FeO₇S (#2); HSE; calculated gap of one spin 2.11 eV
SnZnO₂ (#59); r²SCAN; mean electron mass 0.20 m_e